Simulation summary

Crystal; Symmetry; Functional; Remark; Result
intermetallic PdPtCuAl; Fmmm; PBEsol; -; "unit cell volume (Z = 8) 431.9 Å³; volume per atom 13.50 Å³"
Cs2HgPtCl6; I4/mmm; r2SCAN; -; "unit cell volume (20 atoms) 615.2 Å³; volume per atom 30.76 Å³"
ScCrO₃ (scandium chromium oxide); Pnma; PET-OMat-S+D3(BJ) (machine-learned potential); not the ground state; unit cell volume (Z = 4) 204.0 Å³
intermetallic Pd₄Au₃In; I4/mmm; r2SCAN; -; "unit cell volume 262.7 Å³; number of atoms in the cell 16; volume per atom 16.42 Å³"
Y₄N₂O₃; C2/m; r2SCAN; -; unit cell volume (18 atoms) 282.7 Å³
Ni₄Co₄Si₃Ge; Pm; PET-OMat-S (machine-learned potential); -; "unit cell volume 132.3 Å³; number of formula units Z 1"
CaSb2O4; I4/mmm; r2SCAN+rVV10; -; "unit cell volume (14 atoms) 212.5 Å³; volume per atom 15.18 Å³"
intermetallic CaLaTi₄Ir₆; I4/mmm; PBEsol; -; "unit cell volume 394.6 Å³; number of atoms in the cell 24"
SnIn₂Se₄ (tin indium selenide); R-3m; rVV10; -; unit cell volume (hexagonal axes, 21 atoms) 568.8 Å³
Zr₂SOH₂Br₂; Pm; HSE06+D3; -; "unit cell volume 137.9 Å³; number of formula units Z 1; volume per atom 17.24 Å³"
intermetallic TiNbVBi; I4/mmm; HSEsol+SOC; -; unit cell volume (16 atoms) 278.6 Å³
TiVCr₂N₄ (titanium vanadium chromium nitride); P2/m; MACE-MPA-0 (machine-learned potential); -; "unit cell volume 207.8 Å³; number of atoms in the cell 24"
wurtzite GaN; P63mc; PET-MAD-S 1.6+D3(BJ) (machine-learned potential); -; unit cell volume (Z = 2) 45.08 Å³
intermetallic Pt₂NiIrAl₆; P3m1; PBEsol; -; unit cell volume (10 atoms) 152.5 Å³
Cs₂SI₄Br₂; I4/mmm; PET-MAD-S 1.6 (machine-learned potential); -; "unit cell volume 713.9 Å³; number of formula units Z 2"
In₄AlPAs₄; I-4m2; r2SCAN+D3(BJ)-ATM; -; unit cell volume (20 atoms) 528.2 Å³